formula  symmetry  functional  result
NbRh2Al  Fm-3m  MS1  volume of the conventional unit cell (16 atoms) 237.6 Å³
L12 Cu3Al  Pm-3m  PBEsol  volume of the conventional unit cell 47.78 Å³; number of formula units Z 1; volume per atom 11.95 Å³
monoclinic SnGaInCdN4  No. 7  r2SCAN+rVV10  volume of the conventional unit cell 229.3 Å³; number of atoms in the cell 16
trigonal Ge2Se3  No. 162  optB86b-vdW  volume of the conventional unit cell (10 atoms) 275.6 Å³; volume per atom 27.56 Å³
monoclinic Ag2Sr6Ba  No. 12  r2SCAN  volume of the conventional unit cell 889.4 Å³; number of formula units Z 2
orthorhombic Al2CoSi  No. 33  r2SCAN  volume of the conventional unit cell 213.8 Å³; number of atoms in the cell 16
rhombohedral TiScO3  No. 160  MACE-MPA-0 (machine-learned potential)  volume of the conventional unit cell (hexagonal axes, 15 atoms) 188.9 Å³
tetragonal TiZrPb2O6  No. 123  SevenNet-l3i5 (machine-learned potential)  volume of the conventional unit cell (10 atoms) 137.0 Å³
cubic PbZrO3  Pm-3m  PBEsol  volume of the conventional unit cell (Z = 1) 71.12 Å³
cubic Pd2ScSb  No. 225  PET-OMat-S (machine-learned potential)  volume of the conventional unit cell (Z = 4) 289.7 Å³
rhombohedral Pt2ZnMgO6  No. 146  HSE06  volume of the conventional unit cell (hexagonal axes) 312.9 Å³; number of formula units Z 3
tetragonal AlSnFe  No. 107  PET-OMat-S (machine-learned potential)  volume of the conventional unit cell 96.14 Å³; number of formula units Z 2
A-site-ordered perovskite V4Mn3CaO12  -  r2SCAN  volume of the conventional unit cell 400.8 Å³; number of formula units Z 2
tetragonal Ir5Sc2B3  No. 127  PBE  volume of the conventional unit cell (20 atoms) 265.4 Å³; volume per atom 13.27 Å³
zinc-blende SiGe  -  optB88-vdW  volume of the conventional unit cell 176.9 Å³; number of atoms in the cell 8
hexagonal ReCN  No. 186  r2SCAN  volume of the conventional unit cell (6 atoms) 55.98 Å³